r2SCAN+rVV10 run on Cu₂HgS₂SnTe₂ (C2, No. 5), (001) surface plane, outermost layer half a layer of Te, subsurface Hg and, on the other side, outermost layer half a layer of Te, subsurface Cu finished: averaged surface energy E_surf = 0.50 J/m^2, mean surface stress (f_xx + f_yy)/2 (tension positive) = 0.9 N/m